formula & space group & theory & volume [Å3/atom] \\
\hline
C$_{22}$H$_{22}$N$_{4}$NiO$_{4}$ & P$\bar{1}$, no. 2 & r2SCAN+rVV10 & 10 \\
AuMnNbSiSn & Pmc2$_{1}$, no. 26 & r2SCAN meta-GGA & 18 \\
Sc$_{2}$SeTe$_{3}$Zn & P1, no. 1 & vdW-DF2 & 36 \\
lanthanum titanium oxide (LaTi$_{2}$O$_{6}$) & I$\bar{4}$2m, no. 121 & DFT-LDA & 12 \\
C$_{3}$N$_{3}$TaTi$_{5}$ & P4mm, no. 99 & MS-B86bl & 10 \\
HfO$_{7}$Si$_{2}$Tl$_{2}$ & P2$_{1}$/m, no. 11 & r2SCAN meta-GGA & 15 \\
V-Ni-Zn compound V$_{6}$NiZn & Pm$\bar{3}$, no. 200 & r2SCAN meta-GGA & 13 \\
GeTe$_{4}$Zn$_{2}$ & I$\bar{4}$, no. 82 & r2SCAN+rVV10 & 30 \\